First-principles data

When I₂SeSr₂ [No. 164] is calculated with r²SCAN+D3(BJ), the lowest zone-center optical phonon frequency (negative if imaginary) is 45.95 cm^-1. When CuMoNi₄ [No. 97] is calculated with PET-OMat-S (machine-learned potential), the lowest zone-center optical phonon frequency (negative if imaginary) is -97.39 cm^-1. When Fe₂S₄Sr [No. 87] is calculated with r2SCAN meta-GGA, the lowest zone-center optical phonon frequency (negative if imaginary) is -64.08 cm^-1. When Cd₂GeN₄Sn [No. 82] is calculated with r2SCAN meta-GGA, the lowest zone-center optical phonon frequency (negative if imaginary) is 110.1 cm^-1. When O₂Ru [No. 136] ((110)-plane biaxial strain: +3%, cell clamped out of plane) is calculated with HSE06 hybrid DFT, the lowest zone-center optical phonon frequency (negative if imaginary) is 197.2 cm^-1. When MoW₃ [No. 71] (ε_biax = +1% in the (010) plane) is calculated with r2SCAN meta-GGA, the lowest zone-center optical phonon frequency (negative if imaginary) is 121.8 cm^-1. We ran r2SCAN meta-GGA on Au₅V [No. 123] (remark: not the ground state; doubtful) and found that its lowest zone-center optical phonon frequency (negative if imaginary) is 32.64 cm^-1. We ran HSE06 hybrid DFT on AlPd₂Y [No. 194] (under an applied pressure of 6 GPa) and found that its lowest zone-center optical phonon frequency (negative if imaginary) is 80.19 cm^-1. We ran DFT (PBEsol) on C₂HfNb₂ [No. 166] and found that its lowest zone-center optical phonon frequency (negative if imaginary) is 124.4 cm^-1, its ab-plane electron-phonon resistivity at 300 K is 18.43 μΩ cm, its 300 K lattice-scattering resistivity along c is 24.10 μΩ cm, its λ is 0.235 and its average distance an electron travels between collisions at 300 K is 12.54 nm. When AuBa₂O₆Y [No. 225] is calculated with optPBE-vdW, the lowest zone-center optical phonon frequency (negative if imaginary) is -31.72 cm^-1. We ran DFT (PBEsol) on IrTe₂Tl [No. 164] (constrained to the KIrTe₂ lattice) and found that its lowest zone-center optical phonon frequency (negative if imaginary) is 32.34 cm^-1. When MoPt₄W [No. 123] (under uniaxial strain of +1.6% in the [001] direction) is calculated with r2SCAN meta-GGA, the lowest zone-center optical phonon frequency (negative if imaginary) is 39.48 cm^-1. We ran MACE-MPA-0 (machine-learned potential) on MgOZr₃ [No. 221] and found that its lowest zone-center optical phonon frequency (negative if imaginary) is 140.2 cm^-1. We ran r2SCAN meta-GGA on 4H-SiC [P63mc] (at 15 GPa) and found that its lowest zone-center optical phonon frequency (negative if imaginary) is 200.5 cm^-1, its mean phonon thermal conductivity κ_ph at a temperature of 300 K is 610.1 W/mK, its lattice thermal conductivity perpendicular to the c axis at 300 K is 651.6 W/mK, its κ_ph ∥ c at 300 K is 527.1 W/mK and its directionally averaged lattice thermal conductivity at 300 K without isotope scattering is 712.8 W/mK. As measured, SiC (4H, P63mc) has a thermal conductivity of 4.8 W/(cm K), or 480 W/(m K) (single crystal, 5e+15 carriers per cm³, in the basal plane, 298 K, n-type, steady-state temperature difference). As measured, SiC (4H, P63mc) at ambient pressure has a thermal conductivity of 5 W/(cm K) and a thermal conductivity of 345 W/(m K) (single crystal, along c, 300 K, semi-insulating). We ran r2SCAN meta-GGA on tetragonal HfO₂ (ε_biax = +1.5% in the (110) plane) and found that its lowest zone-center optical phonon frequency (negative if imaginary) is 30.74 cm^-1. When AsBr₆Li₂Tl [No. 148] is calculated with DFT (PBEsol), the lowest zone-center optical phonon frequency (negative if imaginary) is 33.36 cm^-1, the orientationally averaged electronic relative permittivity ε_r,∞ is 4.649 and the static refractive index n(0) averaged over directions is 2.156. When PdPtRuTa [No. 47] is calculated with PET-MAD-S 1.6 (machine-learned potential), the lowest zone-center optical phonon frequency (negative if imaginary) is 92.41 cm^-1. We ran BEEF-vdW on InRh₂Zn [No. 123] (constrained to the Rh₂ZnAl lattice) and found that its lowest zone-center optical phonon frequency (negative if imaginary) is 159.8 cm^-1. When RbKNaSb [P63mc] is calculated with DFT-LDA, the lowest zone-center optical phonon frequency (negative if imaginary) is 39.52 cm^-1. When Cu₂PbTe₃ [No. 44] is calculated with r2SCAN meta-GGA, the lowest zone-center optical phonon frequency (negative if imaginary) is 36.75 cm^-1. When Ba4PoTe3 [Pm-3m] (+2.4% biaxial strain in the (001) plane) is calculated with DFT (PBEsol), the lowest zone-center optical phonon frequency (negative if imaginary) is 35.92 cm^-1, the orientationally averaged electronic relative permittivity ε_r,∞ is 6.277 and the static refractive index n(0) averaged over directions is 2.505. We ran DFT (PBEsol) on HfAsSb [P4/nmm] and found that its lowest zone-center optical phonon frequency (negative if imaginary) is 52.96 cm^-1. We ran DFT-LDA on Ca₂O₄Pd [No. 65] and found that its lowest zone-center optical phonon frequency (negative if imaginary) is 129.0 cm^-1. When beta-Ga2O3 [C2/m] (+2% uniaxial strain along [010]) is calculated with DFT (PBEsol), the lowest zone-center optical phonon frequency (negative if imaginary) is 104.9 cm^-1, the mean phonon thermal conductivity κ_ph at a temperature of 300 K is 13.86 W/mK and the directionally averaged lattice thermal conductivity at 300 K without isotope scattering is 13.97 W/mK. Experiment gives unstrained Ga2O3 (β, C2/m) a thermal conductivity of 21 W/(m K). When SnTi₂Zn₂ [No. 65] is calculated with HSE06 hybrid DFT, the lowest zone-center optical phonon frequency (negative if imaginary) is 86.79 cm^-1. We ran r²SCAN+rVV10 on As₂PSn [No. 160] and found that its lowest zone-center optical phonon frequency (negative if imaginary) is 39.25 cm^-1. We ran PET-MAD-S 1.6 (machine-learned potential) on B₄InNP₄ [No. 160] (constrained to the InB₄NAs₄ lattice) and found that its lowest zone-center optical phonon frequency (negative if imaginary) is 79.35 cm^-1. We ran r2SCAN meta-GGA on hexagonal diamond Si [No. 194] ((0001)-plane biaxial strain: +1.5%, cell clamped out of plane) and found that its lowest zone-center optical phonon frequency (negative if imaginary) is 112.1 cm^-1. We ran r2SCAN meta-GGA on Ag₂HgTe₄Zr [No. 121] and found that its lowest zone-center optical phonon frequency (negative if imaginary) is 21.01 cm^-1. We ran PET-OMAD-S (machine-learned potential) on Nb2SiC [P63/mmc] and found that its lowest zone-center optical phonon frequency (negative if imaginary) is 104.7 cm^-1. We ran DFT (PBEsol) on GeLi₂SSe₂ [No. 36] and found that its lowest zone-center optical phonon frequency (negative if imaginary) is 49.01 cm^-1. When Bi₂MgTe₄ [No. 166] (shear strain of +2.4% between the [0001] and [11̄00] directions) is calculated with HSE06+D3(BJ), the lowest zone-center optical phonon frequency (negative if imaginary) is 31.35 cm^-1.